DFT results

At the r²SCAN level, Mn₃VTiZr in P3̄m1, no. 164 shows a net moment of 3.36 μB/formula unit. At the r²SCAN level, NiCr₃P₄ in Cm, no. 8 (remark: another spin order may be lower) shows a net magnetic moment of 4.06 μB per formula unit. According to r2SCAN+rVV10, PuRbTe₄ in P4/nbm, no. 125 has a total magnetic moment of 0.00 μB/formula unit. According to r²SCAN, Ti₅C₄O in R3̄m, no. 166 has a net moment per formula unit of 0.00 μB. According to r2SCAN+rVV10, Ag₂BaP₄ in Fddd, no. 70 has a net magnetic moment per f.u. of 0.00 μB. At the r²SCAN level, AgPt₃ in I4/mmm, no. 139 shows a total magnetic moment of 0.69 μB per formula unit. At the r2SCAN+rVV10 level, GeMo₂O₇ in C2/c, no. 15 shows a magnetic moment of 0.00 μB/formula unit. At the r2SCAN+U level, calciotantite (Ta₄CaO₁₁) shows a total magnetic moment per formula unit of 0.00 μB.